compound; space group; theory; result
MgNiRh4Al2; P4/mmm; r2SCAN; cell volume V (8 atoms) 106.6 Å³
Rb3Al2GaBi3H3; No. 146; r2SCAN; cell volume V (hexagonal axes, 36 atoms) 1011 Å³
ordered Ga0.75Al0.25N; No. 160; SG4; "cell volume V (hexagonal axes, 24 atoms) 266.1 Å³; volume per atom 11.09 Å³"
LaCuBi2; I4/mmm; r2SCAN+rVV10; "cell volume V 422.1 Å³; number of atoms in the cell 16"